We ran r2SCAN meta-GGA on DyNaS$_{2}$ (R$\bar{3}$m) (temperature: 600 K) and found that its median group velocity of heat-carrying phonons along the direction of lowest thermal conductivity is 2.0 km s⁻¹ and its median lifetime of phonons carrying heat along the worst-conducting direction is 14 ps. We ran r2SCAN meta-GGA on alpha-V$_{2}$Cu$_{2}$O$_{7}$ (temperature: 300 K) and found that its median group velocity of heat-carrying phonons is 1.8 km s⁻¹.